Computed values

1. LaPt₂Ga₂ (P4/nmm, no. 129): PET-OMAD-S (machine-learned potential) lowest Γ-point phonon frequency excluding acoustic modes (imaginary reported as negative) 45.15 cm⁻¹
2. Ta₂V₃ (Fmmm, no. 69), external pressure of 8 GPa: HSE06 hybrid DFT lowest Γ-point phonon frequency excluding acoustic modes (imaginary reported as negative) 55.44 cm⁻¹
3. ε-tantalum mononitride (P6̄2m, no. 189), ε_biax = -0.8% in the (0001) plane: PET-OMat-S (machine-learned potential) lowest Γ-point phonon frequency excluding acoustic modes (imaginary reported as negative) 156.4 cm⁻¹
4. Sc₂ZnAl (P4/mmm, no. 123), ε_biax = +3% in the (110) plane: r2SCAN meta-GGA lowest Γ-point phonon frequency excluding acoustic modes (imaginary reported as negative) 139.9 cm⁻¹
5. CCl₃F₃Si (C2/m, no. 12), external pressure of 2 GPa: HSE06+D3 lowest Γ-point phonon frequency excluding acoustic modes (imaginary reported as negative) 18.74 cm⁻¹
6. AgCu2Al (P-6m2): EAM (force field) lowest Γ-point phonon frequency excluding acoustic modes (imaginary reported as negative) 60.30 cm⁻¹
7. ordered Ga₀.₂₅Al₀.₇₅As₀.₇₅Sb₀.₂₅ (Cm, no. 8), ε_biax = -1% in the (100) plane: DFT (PBEsol) lowest Γ-point phonon frequency excluding acoustic modes (imaginary reported as negative) 52.16 cm⁻¹
8. ethanedioic acid (C₂H₂O₄) (P2₁/c, no. 14), external pressure of 1 GPa: rVV10 lowest Γ-point phonon frequency excluding acoustic modes (imaginary reported as negative) 77.17 cm⁻¹
9. Pb6CdSe7 (I4/mmm): PET-OMat-S (machine-learned potential) lowest Γ-point phonon frequency excluding acoustic modes (imaginary reported as negative) -54.66 cm⁻¹
10. TaMo2Si2C5 (P3m1): PET-OMAD-S (machine-learned potential) lowest Γ-point phonon frequency excluding acoustic modes (imaginary reported as negative) 46.90 cm⁻¹
11. ordered Sn₀.₅Si₀.₅C₃ (P3m1, no. 156): GFN1-xTB (tight binding) lowest Γ-point phonon frequency excluding acoustic modes (imaginary reported as negative) 68.50 cm⁻¹
12. Ca₂AuBi (Fm3̄m, no. 225), biaxially strained by -2.25% in the (001) plane, cell otherwise fixed: PET-OMat-S (machine-learned potential) lowest Γ-point phonon frequency excluding acoustic modes (imaginary reported as negative) 45.44 cm⁻¹